DFT results

Q: What does r2SCAN with the coupling to phonons give for Nb$_2$S (P4/nmm) (spin-orbit: if heavy)?
A: The γ (r2SCAN, with SOC correction if any) is 8.12 mJ/(mol K²).